DFT results

| Compound | Space group | Case | Method | Result | measured |
|---|---|---|---|---|---|
| Pd2TeSe | P-6m2, hexagonal | - | DFT (PBEsol) | theoretical density 8.94 g/cc; DOS at EF 0.53 per eV per atom | - |
| LuCoO3 (lutetium cobaltite) | P-3m1, trigonal | - | r2SCAN+U | theoretical density 7.93 g/cc; formation energy with respect to competing phases 110 meV atom⁻¹; DOS at EF 0.05 per eV per atom | - |
| ScPd2Au | Pmmn, orthorhombic | - | r2SCAN meta-GGA | theoretical density 11.45 g/cc; E_coh 4.72 eV per atom; DOS at EF 0.39 per eV per atom | - |
| AgCuIBr | R3m | - | r2SCAN+rVV10 | theoretical density 6.07 g/cc; formation energy with respect to competing phases 19 meV atom⁻¹; E_coh 2.85 eV per atom | - |
| Na2SrTa2O7 | I4/mmm | - | r2SCAN meta-GGA | theoretical density 6.41 g/cc; formation energy with respect to competing phases 20 meV atom⁻¹; E_coh 6.26 eV per atom | - |
| KBaSb | P63/mmc, hexagonal | - | BEEF-vdW | theoretical density 4.08 g/cc | - |
| Mn4Rh5Sb | C2/m, monoclinic | - | r2SCAN+rVV10 | theoretical density 9.90 g/cc; formation energy with respect to competing phases -2 meV atom⁻¹; E_coh 5.09 eV per atom; DOS at EF 0.34 per eV per atom | - |
| NaCa2IO6 | P21/c | - | DFT (PBE) | theoretical density 4.08 g/cc; formation energy with respect to competing phases -155 meV atom⁻¹; E_coh 4.27 eV per atom | - |
| Ba2V3HP6O22 | P-1, triclinic | - | r2SCAN+U | theoretical density 3.68 g/cc; formation energy with respect to competing phases -11 meV atom⁻¹ | - |
| BaLuCuSe3 | Cmcm, orthorhombic | - | r2SCAN meta-GGA | theoretical density 6.71 g/cc; formation energy with respect to competing phases -56 meV atom⁻¹; E_coh 4.77 eV per atom | - |
| defect chalcopyrite mercury gallium selenide | - | - | r2SCAN meta-GGA | theoretical density 5.95 g/cc; formation energy with respect to competing phases -31 meV atom⁻¹; E_coh 2.93 eV per atom | density = 6.18 g/cm³ (defect chalcopyrite) |
| NpFeSi2 | Cmcm, orthorhombic | - | r2SCAN meta-GGA | theoretical density 8.59 g/cc; formation energy with respect to competing phases 72 meV atom⁻¹; E_coh 5.03 eV per atom; DOS at EF 0.74 per eV per atom | - |
| tetragonal barium peroxide | - | - | r2SCAN+rVV10 | theoretical density 5.74 g/cc; formation energy with respect to competing phases -218 meV atom⁻¹; E_coh 4.81 eV per atom | density = 5.43 g/cm³ (tetragonal) |
| Mn2As2O7 | C2/m | - | r2SCAN+U | theoretical density 4.41 g/cc; formation energy with respect to competing phases -14 meV atom⁻¹ | - |
| Pb2MgF6 | I4/mmm, tetragonal | - | r2SCAN meta-GGA | theoretical density 7.59 g/cc; formation energy with respect to competing phases 7 meV atom⁻¹; E_coh 4.38 eV per atom | - |
| CsRu2S2 | I4/mmm, tetragonal | - | DFT (PBE) | theoretical density 6.02 g/cc; E_coh 4.66 eV per atom; DOS at EF 0.29 per eV per atom | - |
| Ru2IrSb3S3 | Pc, monoclinic | - | DFT (PBE) | theoretical density 8.23 g/cc; formation energy with respect to competing phases 35 meV atom⁻¹; E_coh 4.65 eV per atom | - |
| LiVOF3 | P21, monoclinic | - | r2SCAN+U | theoretical density 3.12 g/cc | - |
| C38-type manganese aluminum germanide | - | - | r2SCAN meta-GGA | theoretical density 5.76 g/cc; formation energy with respect to competing phases 20 meV atom⁻¹; E_coh 3.76 eV per atom; DOS at EF 0.31 per eV per atom | density = 5.65 g/cm³ (tetragonal) |
| Fe3CoSi4 | R3, rhombohedral | - | DFT (PBE) | theoretical density 6.36 g/cc; formation energy with respect to competing phases 7 meV atom⁻¹; E_coh 5.27 eV per atom; DOS at EF 0.77 per eV per atom | - |
| Cu3Au-type ZrIr3 | - | +1.5% biaxial strain in the (001) plane | DFT (PBEsol) | theoretical density 17.96 g/cc; mean nearest-neighbour (NN) spacing 2.782 Å; shortest Zr–X distance (X in the first shell) 2.782 Å; longest Zr–neighbour distance in the first coordination sphere 2.823 Å; (001) out-of-plane strain -1.503 % | - |
| Mn3O4 | Cmcm | - | r2SCAN meta-GGA | theoretical density 5.51 g/cc; formation energy with respect to competing phases 80 meV atom⁻¹; E_coh 5.01 eV per atom; DOS at EF 0.29 per eV per atom | Mn3O4 (I41/amd): cohesive energy = 3226.6 kJ/mol (298 K); Mn3O4 (hausmannite, I41/amd): density = 4.8 g/cm³ |
| RhPt8B | R3m | - | r2SCAN meta-GGA | theoretical density 19.40 g/cc; E_coh 5.78 eV per atom; DOS at EF 1.39 per eV per atom | - |
| Suzuki-type Na6MnCl8 | - | - | r2SCAN meta-GGA | theoretical density 2.27 g/cc; formation energy with respect to competing phases -4 meV atom⁻¹; E_coh 3.35 eV per atom | - |